| Crystal | Symmetry | System | Method | Computed band gap [eV] |
|---|---|---|---|---|
| AlGaN$_2$ | R3m, rhombohedral | periodic 2/2 multilayer | AM05 | 2.57 |